DFT results

compound	space group	system	method	share of κ_lat due to interband phonon tunnelling at 300 K (r2SCAN, Boltzmann equation, mass substitution on one element) [%]	r2SCAN BTE 4ph share of heat-carrying phonon scattering at T = 300 K with mass substitution on one element [%]	mean free path above which phonons carry half of the heat at 300 K (Boltzmann transport equation, r²SCAN, altered mass for one element) [nm]	r2SCAN phonon thermal conductivity in the a direction at 300 K from Boltzmann transport theory with one element's mass artificially altered [W/m-K]	phonon thermal conductivity along the b axis at T = 300 K from r²SCAN Boltzmann transport calculations with the mass of one atomic species modified [W/m-K]	r²SCAN Boltzmann transport lattice thermal conductivity κ_lat along c at 300 K with an artificial mass for one element [W/m-K]
orthorhombic CdZn2S3	Cmc21	temperature: 300, mass of: Cd, mass: 200.6	Boltzmann equation in r2SCAN, with Cd's mass set to 200.6	1.00	14.0	377.1	7.96	8.27	8.08
trigonal Mo2SiS6	P-3m1	temperature: 300, mass of: Mo, mass: 183.8	Boltzmann equation in r2SCAN+rVV10, with Mo's mass set to 183.8	0.20	2.4	155.1	74.95	74.95	1.28